First-principles data

## ZnThSbN(1 0 2) (space group P4/nmm)
PET-MAD results
transition-state energy for splitting NH3 by a learned potential, which relaxed the structures: -0.43 eV
adsorption energy of whole NH3 by a learned potential, which relaxed the structures: -1.06 eV
energy of NH3's fragments side by side by a learned potential, which relaxed the structures: -0.94 eV

## YNiIn2 (space group Cmcm), (010) surface
PET-MAD results
transition-state energy for splitting NH3 by a learned potential, which relaxed the structures: -0.03 eV
adsorption energy of whole NH3 by a learned potential, which relaxed the structures: -1.13 eV
energy of NH3's fragments side by side by a learned potential, which relaxed the structures: -0.95 eV